We ran r2SCAN on Na2GeO3 [Cmc21] and found that its formation energy from the elements is -1.95 eV per atom. In the lab, ClLuO (phase not stated) shows a formation enthalpy of -227 kcal/mol (298 K). We ran HSE06 on tetragonal ClLuO [P4/nmm] and found that its formation energy from the elements is -3.14 eV per atom. We ran r2SCANh on rhombohedral O6PbS2 [R-3] and found that its formation energy from the elements is -1.35 eV per atom. When tetragonal AlBeInS4 [I-4] is calculated with HSE06, the formation energy from the elements is -0.99 eV per atom.